Simulation summary

At the SCAN level, Cu$_{3}$VSTe$_{3}$ (R3m) shows a cell volume V (hexagonal axes) of 563.6 Å³ and a number of atoms in the cell of 24.